DFT results

Formula  Space group  Method  Remark  Formation energy [eV per atom]
Ba1 Cu2 In1  #166  optB88-vdW  -  -0.2
TaRh2Cu  Fm-3m  r2SCAN meta-GGA  -  -0.5
Y2Te3  Fddd  r2SCAN meta-GGA  -  -1.7
Pd2 Se1  #62  r2SCAN meta-GGA  -  -0.2
Zr2Ge  P4/nmm  SCAN  doubtful: it includes the strain energy of another functional's geometry  -0.7
MoCu3  Pmm2  r2SCAN+rVV10  -  0.3
Fe3 Ge8 Mn1  #123  r2SCAN meta-GGA  -  0.1
Pt1 Sb1 Te4  #10  r2SCAN+rVV10  -  -0.2
Li1 Na1 Pa1 S3  #11  r2SCAN meta-GGA  -  -1.7
B3 F1 H4 Mg4 O6  #15  r2SCAN+rVV10  -  -2.1
H1 Li2 P1 S4  #1  r2SCAN+D3(BJ)  doubtful: it includes the strain energy of another functional's geometry  -0.8
BaSr4Pd  C2/m  r2SCAN meta-GGA  -  -0.2
P1 Si1 Te2 Ti2  #115  r2SCAN+D3(BJ)  -  -0.8
C1 Se3 Tl2  #15  LAK  doubtful: it includes the strain energy of another functional's geometry  0.0
C2 Zr7  #143  r2SCAN meta-GGA  -  -0.4
C2 O12 P2 Sn4  #14  r2SCAN meta-GGA  -  -1.7
Ag1 Al1 S4 Sn1  #5  HSE06 hybrid DFT  -  -0.6
SrPtIn  P-62m  r2SCAN meta-GGA  -  -0.9
ordered In<sub>0.25</sub>Ga<sub>0.75</sub>Sb  #121  r2SCAN+rVV10  -  -0.2
Au2 B1 C1 In2 Ni4  #139  optB86b-vdW  doubtful: it includes the strain energy of another functional's geometry  0.2
cadmium orthoborate  #167  r2SCAN meta-GGA  -  -1.9
Co3 Fe2 Pd3  #156  r2SCAN meta-GGA  -  0.0
Ba1 F6 Te1  #12  HSE06 hybrid DFT  doubtful  -2.8
Ag1 Bi1 Ca1  #62  r2SCAN+rVV10  -  -0.6
Ag1 F6 Sn1  #2  r2SCAN meta-GGA  -  -2.2
Al2 Cu3 Pd3  #47  r2SCAN meta-GGA  -  -0.5
C1 Co17 Y2  #12  r2SCAN meta-GGA  -  0.0
As8 Cd1 Ga6 Ge1  #216  r2SCAN+rVV10  -  -0.3
ZrFe2Ge  Fm-3m  vdW-DF  -  -0.2
ordered Ga<sub>0.2</sub>Al<sub>0.8</sub>P<sub>0.4</sub>As<sub>0.6</sub>  #119  r2SCAN+D3(BJ)  -  -0.6
Br4 I2 Rb2 Te1  #12  HSE06 hybrid DFT  doubtful: it includes the strain energy of another functional's geometry  -1.1
SrCaZn2Cl8  I-4  PET-MAD-S 1.6 (machine-learned potential)  -  -2.1